DFT results

When mobile holes (h⁺) in NbRhGe in F4̄3m is calculated with HSE06 + SOC, the thermopower at 300 K for a doping level of 1e+18 cm⁻³ is 571 μV/K, the thermopower at 300 K for a doping level of 1e+19 cm⁻³ is 375 μV/K, the thermopower at 300 K for a doping level of 1e+20 cm⁻³ is 200 μV/K and the thermopower at 300 K for a doping level of 1e+21 cm⁻³ is 101 μV/K.